G0W0 with spin-orbit coupling run on rhombohedral K4HgAs2 (R-3m) finished: calculated E_gap = 1.87 eV